First-principles data

Rb2GeTeS2 [C2/m] by r2SCAN+rVV10 => energy above the ground-state hull 10 meV/atom, atomization energy per atom 3.39 eV/atom, mass density 3.63 g/cc, ΔE_f with SOC -0.995 eV/atom
cubic NbRhGe [F-43m, no. 216], electron self-trapping by DFT (r2SCAN) (remark: no self-trapped carrier was found) => self-trapping energy E_ST 0.00 eV
trigonal MoGaGe (0001) surface [P3212, no. 153] by DFT (r2SCAN) => electron work function 4.17 eV
trigonal BaHfP2O8 [P-3m1, no. 164], +1.5% biaxial strain in the (0001) plane by hybrid DFT (HSE06) => calculated direct band gap 6.138 eV
hexagonal HfMoN2 [P63/mmc, no. 194] by hybrid DFT (HSE06) => mass density 11.52 g/cc, formation energy with respect to competing phases 432 meV/atom
monoclinic FeTa2S6 [Cm, no. 8] by r2SCAN+rVV10 and r2SCAN => centre wavenumber of the strongest Raman band 414 cm-1, area percentage of the strongest Raman peak 24, absolute Raman scattering efficiency of the strongest line 2500 ×10⁻⁹ per cm per sr, differential Raman cross section per unit volume summed over all lines 11000 ×10⁻⁹ per cm per sr, average electronic contribution to the dielectric constant 11.74
VSe3 [P21/m] by r2SCAN+rVV10 => maximum sphere-projected spin moment 1.31 Bohr magnetons
tetragonal Sr2Ir3PdAs4 [P-4m2, no. 115] by DFT (r2SCAN) => Im ε_inter at ħω = 3 eV 7.1, Im ε_inter at ħω = 5 eV 7.3